{"compound": "V5GaAl2", "space_group": "I4/mmm", "method": "r2SCAN", "Fermi-level density of states [per eV per atom]": 0.85}
{"compound": "Mg3PtGa3", "space_group": "C2/m", "method": "r2SCAN", "Fermi-level density of states [per eV per atom]": 0.26}
{"compound": "Nb6NiSn2", "space_group": "P-62m", "method": "r2SCAN", "Fermi-level density of states [per eV per atom]": 0.59}
{"compound": "Ba2Pt4AgSn3", "space_group": "P-4m2", "method": "r2SCAN", "Fermi-level density of states [per eV per atom]": 0.49}